Rb2NaPuOF5 [I4mm, #107] by r2SCAN shifted to the HSE06 gap -> refractive index at 589 nm (across c) 1.50, refractive index at 589 nm (along c) 1.60
InGa2I3 [I4/mmm, #139] by r2SCAN+rVV10 shifted to the HSE06 gap -> refractive index at 589 nm (across c) 3.32, refractive index at 589 nm (along c) 3.35